DFT results

## Mg4MnNb3N8 in R-3m
r2SCAN results
width of hyperbolic range: 0.26 eV
mean interband ε2 from 800 to 2500 nm: 5.2